Simulation summary

[r2SCAN+rVV10] K2PbNp3S8 (R3m): K 3p PDOS per atom integrated over occupied states = 6.0, band center ε_3p − E_VBM of occupied K states = -13.01 eV, Pb 6s PDOS per atom integrated over occupied states = 1.9, band center ε_6s − E_VBM of occupied Pb states = -7.11 eV, Pb 6p PDOS per atom integrated over occupied states = 1.5, Np 6d PDOS per atom integrated over occupied states = 2.3
[DFT-r2SCAN] Ca6Al3Si8N18 (P1): Al 3p PDOS per atom integrated over occupied states = 0.9, band center ε_3p − E_VBM of occupied Al states = -3.83 eV, Si 3p PDOS per atom integrated over occupied states = 1.2, band center ε_3p − E_VBM of occupied Si states = -4.74 eV, N 2p PDOS per atom integrated over occupied states = 4.6, band center ε_2p − E_VBM of occupied N states = -2.93 eV
[r2SCAN+rVV10] Sn2TeBr2 (R-3m): Sn 5s PDOS per atom integrated over occupied states = 1.9, band center ε_5s − E_VBM of occupied Sn states = -5.75 eV, Sn 5p PDOS per atom integrated over occupied states = 1.7, Te 5s PDOS per atom integrated over occupied states = 1.8, band center ε_5s − E_VBM of occupied Te states = -11.07 eV, Te 5p PDOS per atom integrated over occupied states = 4.4
[r2SCAN+U] Ba2Nd2Co4O11 (P2/m): O 2p PDOS per atom integrated over occupied states = 5.1, barycentre of the filled part of the O 2p band referenced to the Fermi energy = -3.15 eV
[DFT-r2SCAN] La6Au3N2 (I4/mmm): N 2p PDOS per atom integrated over occupied states = 3.9, barycentre of the filled part of the N 2p band referenced to the Fermi energy = -3.01 eV
[r2SCAN+rVV10] YSbTe (I4/mmm): Y 4d PDOS per atom integrated over occupied states = 2.0, Sb 5s PDOS per atom integrated over occupied states = 1.7, barycentre of the filled part of the Sb 5s band referenced to the Fermi energy = -9.26 eV, Sb 5p PDOS per atom integrated over occupied states = 3.4, Te 5s PDOS per atom integrated over occupied states = 1.7, barycentre of the filled part of the Te 5s band referenced to the Fermi energy = -10.90 eV
[r2SCAN+rVV10] Ca2EuSbBr3 (P4/mmm): Eu 5d PDOS per atom integrated over occupied states = 1.3, band center ε_5d − E_VBM of occupied Eu states = -4.32 eV, Eu 4f PDOS per atom integrated over occupied states = 7.0, band center ε_4f − E_VBM of occupied Eu states = -0.15 eV, Sb 5s PDOS per atom integrated over occupied states = 1.6, band center ε_5s − E_VBM of occupied Sb states = -9.32 eV
[DFT-r2SCAN] Ni3ZnGa3 (R-3m): Ni 3d PDOS per atom integrated over occupied states = 8.9, barycentre of the filled part of the Ni 3d band referenced to the Fermi energy = -2.23 eV, Zn 3d PDOS per atom integrated over occupied states = 9.9, barycentre of the filled part of the Zn 3d band referenced to the Fermi energy = -7.61 eV, Ga 4s PDOS per atom integrated over occupied states = 1.2, barycentre of the filled part of the Ga 4s band referenced to the Fermi energy = -7.38 eV
[DFT-r2SCAN] Sc6Fe2In (Immm): Sc 3d PDOS per atom integrated over occupied states = 1.8, barycentre of the filled part of the Sc 3d band referenced to the Fermi energy = -1.28 eV, Fe 3d PDOS per atom integrated over occupied states = 6.9, barycentre of the filled part of the Fe 3d band referenced to the Fermi energy = -2.25 eV, In 5s PDOS per atom integrated over occupied states = 1.3, barycentre of the filled part of the In 5s band referenced to the Fermi energy = -5.83 eV
[DFT-r2SCAN] Ce2NiS4 (P21/m): Ce 5d PDOS per atom integrated over occupied states = 1.9, Ce 4f PDOS per atom integrated over occupied states = 1.2, barycentre of the filled part of the Ce 4f band referenced to the Fermi energy = -0.44 eV, Ni 3d PDOS per atom integrated over occupied states = 8.7, barycentre of the filled part of the Ni 3d band referenced to the Fermi energy = -1.92 eV, S 3p PDOS per atom integrated over occupied states = 4.5
[DFT-r2SCAN] Sc2Mg3Co2 (Cmmm): Sc 3d PDOS per atom integrated over occupied states = 2.0, barycentre of the filled part of the Sc 3d band referenced to the Fermi energy = -1.76 eV, Co 3d PDOS per atom integrated over occupied states = 7.9, barycentre of the filled part of the Co 3d band referenced to the Fermi energy = -2.12 eV
[r2SCAN+U] CaCu3Ga2Ru2O12 (C2/m): Ru 4d PDOS per atom integrated over occupied states = 5.6, band center ε_4d − E_VBM of occupied Ru states = -4.35 eV, O 2p PDOS per atom integrated over occupied states = 5.0, band center ε_2p − E_VBM of occupied O states = -3.56 eV
[DFT-r2SCAN] CaLaPt2As2 (P-3m1): La 5d PDOS per atom integrated over occupied states = 2.0, barycentre of the filled part of the La 5d band referenced to the Fermi energy = -2.89 eV, La 4f PDOS per atom integrated over occupied states = 0.2, barycentre of the filled part of the La 4f band referenced to the Fermi energy = -1.82 eV, Pt 5d PDOS per atom integrated over occupied states = 9.1, barycentre of the filled part of the Pt 5d band referenced to the Fermi energy = -3.19 eV
[r2SCAN+U] CaMn2O4 (P21/m): Mn 3d PDOS per atom integrated over occupied states = 4.9, band center ε_3d − E_VBM of occupied Mn states = -3.71 eV, O 2p PDOS per atom integrated over occupied states = 5.2, band center ε_2p − E_VBM of occupied O states = -3.41 eV
[DFT-r2SCAN] HfZrPt4Al2 (P-6m2): Hf 5d PDOS per atom integrated over occupied states = 2.8, barycentre of the filled part of the Hf 5d band referenced to the Fermi energy = -3.01 eV, Zr 4d PDOS per atom integrated over occupied states = 2.9, barycentre of the filled part of the Zr 4d band referenced to the Fermi energy = -2.78 eV, Pt 5d PDOS per atom integrated over occupied states = 8.9, barycentre of the filled part of the Pt 5d band referenced to the Fermi energy = -3.97 eV
[DFT-r2SCAN] Hf2ZrCu (P4/mmm): Hf 5d PDOS per atom integrated over occupied states = 3.1, barycentre of the filled part of the Hf 5d band referenced to the Fermi energy = -1.85 eV, Zr 4d PDOS per atom integrated over occupied states = 3.2, barycentre of the filled part of the Zr 4d band referenced to the Fermi energy = -1.49 eV, Cu 3d PDOS per atom integrated over occupied states = 9.6, barycentre of the filled part of the Cu 3d band referenced to the Fermi energy = -3.64 eV